DFT results

Br2OOs (Immm) by r2SCAN+rVV10 → electron effective mass 0.26 m_e
C11H15CuCl2N2O2 (P1) by r2SCAN+D3(BJ) (remark: doubtful) → electron effective mass 7.45 m_e
FrGdMo2O8 (P-3m1) by r2SCAN+U → electron effective mass 1.50 m_e
As2CrO8Sr (C2/m) by r2SCAN+U → electron effective mass 3.50 m_e
C14H14N4O6 (P-1), +1.2% uniaxial strain along [010] by rVV10 → electron effective mass 4.34 m_e
RbRhS2 (P-3m1) by vdW-DF-cx → electron effective mass 0.43 m_e
CaNa2S4Te (Imma) by r2SCAN → electron effective mass 0.34 m_e
HKS4 (P-1) by r2SCAN+rVV10 → electron effective mass 0.80 m_e
potassium hexaiodotellurate (K2TeI6) (I4/m) by LDA → electron effective mass 0.55 m_e
yttrium oxyiodide (YOI) (R-3m) by rev-vdW-DF2 → electron effective mass 1.27 m_e
Ga2In2S3Se (R3m) by rev-vdW-DF2 → electron effective mass 0.14 m_e
LaN2NpTe (Cmcm) by r2SCAN → electron effective mass 2.60 m_e
SnC2N2Se2 (P-1), at 1 GPa by vdW-DF → electron effective mass 1.29 m_e
C4H32Ca3O26P2 (P-1) by r2SCAN+rVV10 → electron effective mass 4.90 m_e
Cs2LiCl3 (C2/c) by r2SCAN+rVV10 → electron effective mass 0.43 m_e
CdCl2F2In2 (C2/m) by r2SCAN+rVV10 → electron effective mass 0.42 m_e
Ag6F12V (R-3) by r2SCAN → electron effective mass 14.00 m_e
Br2I4NbRb2 (C2/m) by r2SCAN+rVV10 → electron effective mass 1.80 m_e
As3BiSe6 (P21/m) by LDA → electron effective mass 0.14 m_e
Cs4NpS8Y3 (R-3m) by r2SCAN+rVV10 → electron effective mass 0.54 m_e
Ag2HgGeSeS3 (Cm) by r2SCAN → electron effective mass 0.12 m_e
BeCdSe4Zn2 (P-42m) by PBEsol+U → electron effective mass 0.13 m_e
Cr4S3Se3 (R3) by r2SCAN → electron effective mass 2.20 m_e
AsRhTe (P213) by r2SCAN → electron effective mass 1.40 m_e